Calculated properties

orthorhombic ordered HfGa0.5Al2.5 in Pbam was studied in DFT-r2SCAN, where its real part of the dielectric function at 633 nm equals -2.9 and its imaginary part of the dielectric constant at a wavelength of 633 nm equals 12.
orthorhombic Zn2Cu5Ni in Pbam was studied in DFT-r2SCAN, where its real part of the dielectric function at 633 nm equals -16 and its imaginary part of the dielectric constant at a wavelength of 633 nm equals 16.
Within DFT-r2SCAN, DyH3 in P-3c1 is found to have a real part of the dielectric function at 633 nm of 9.0 and an imaginary part of the dielectric constant at a wavelength of 633 nm of 0.40.
monoclinic SnPd2Y2 in C2/c was studied in DFT-r2SCAN, where its real part of the dielectric function at 633 nm equals -5.2 and its imaginary part of the dielectric constant at a wavelength of 633 nm equals 18.
ThTiSi3 in P63/mmc was studied in DFT-r2SCAN, where its real part of the dielectric function at 633 nm equals 6.4 and its imaginary part of the dielectric constant at a wavelength of 633 nm equals 25.
tetragonal AlMnSc2C in P4/mmm was studied in DFT-r2SCAN, where its real part of the dielectric function at 633 nm equals 4.5 and its imaginary part of the dielectric constant at a wavelength of 633 nm equals 19.
tetragonal Al3Pt4MgY2 in P-4m2 was studied in DFT-r2SCAN, where its real part of the dielectric function at 633 nm equals -6.7 and its imaginary part of the dielectric constant at a wavelength of 633 nm equals 12.
NbVPt6 in P4/mmm was studied in DFT-r2SCAN, where its real part of the dielectric function at 633 nm equals 12 and its imaginary part of the dielectric constant at a wavelength of 633 nm equals 39.
monoclinic Au2Sr3P4 in C2/m was studied in DFT-r2SCAN, where its real part of the dielectric function at 633 nm equals 6.2 and its imaginary part of the dielectric constant at a wavelength of 633 nm equals 13.
Ba2Sr3InAl5 in P-6m2 was studied in DFT-r2SCAN, where its real part of the dielectric function at 633 nm equals 0.57 and its imaginary part of the dielectric constant at a wavelength of 633 nm equals 17.
cubic Am2Mn2O7 in Fd-3m was studied in r2SCAN+U, where its real part of the dielectric function at 633 nm equals 3.5 and its imaginary part of the dielectric constant at a wavelength of 633 nm equals 1.5.
Within DFT-r2SCAN, rhombohedral CuNi8Hf3 in R3m is found to have a real part of the dielectric function at 633 nm of -9.0 and an imaginary part of the dielectric constant at a wavelength of 633 nm of 25.
tetragonal ZnCa12Sr3 in P4/mmm was studied in DFT-r2SCAN, where its real part of the dielectric function at 633 nm equals -9.3 and its imaginary part of the dielectric constant at a wavelength of 633 nm equals 4.7.
Within r2SCAN+rVV10, rhombohedral BiLa2Sb in R-3m is found to have a real part of the dielectric function at 633 nm of 9.5 and an imaginary part of the dielectric constant at a wavelength of 633 nm of 9.2.
tetragonal Sn3InIr4Ca2 in P-4m2 was studied in DFT-r2SCAN, where its real part of the dielectric function at 633 nm equals -4.2 and its imaginary part of the dielectric constant at a wavelength of 633 nm equals 17.
orthorhombic PtSrGe2 in Cmcm was studied in DFT-r2SCAN, where its real part of the dielectric function at 633 nm equals -0.92 and its imaginary part of the dielectric constant at a wavelength of 633 nm equals 12.
cubic Rh2ScSb in Fm-3m was studied in DFT-r2SCAN, where its real part of the dielectric function at 633 nm equals 8.3 and its imaginary part of the dielectric constant at a wavelength of 633 nm equals 12.
Within DFT-r2SCAN, cubic Pt7Rh in Fm-3m is found to have a real part of the dielectric function at 633 nm of -24 and an imaginary part of the dielectric constant at a wavelength of 633 nm of 24.
Y4Rh3Au in P4/mmm was studied in DFT-r2SCAN, where its real part of the dielectric function at 633 nm equals -6.1 and its imaginary part of the dielectric constant at a wavelength of 633 nm equals 8.2.
Within r2SCAN+rVV10, monoclinic IrSr2P in P21/m is found to have a real part of the dielectric function at 633 nm of 6.2 and an imaginary part of the dielectric constant at a wavelength of 633 nm of 9.7.
tetragonal AuPtMg2La in I4mm was studied in DFT-r2SCAN, where its real part of the dielectric function at 633 nm equals -9.9 and its imaginary part of the dielectric constant at a wavelength of 633 nm equals 15.
orthorhombic AgPd4 in Immm was studied in DFT-r2SCAN, where its real part of the dielectric function at 633 nm equals -13 and its imaginary part of the dielectric constant at a wavelength of 633 nm equals 18.
Within DFT-r2SCAN, tetragonal Au5Y4Ba in P4/mmm is found to have a real part of the dielectric function at 633 nm of -3.5 and an imaginary part of the dielectric constant at a wavelength of 633 nm of 6.3.
Within DFT-r2SCAN, tetragonal Ni4Nb4TaP4 in I4/m is found to have a real part of the dielectric function at 633 nm of 5.6 and an imaginary part of the dielectric constant at a wavelength of 633 nm of 23.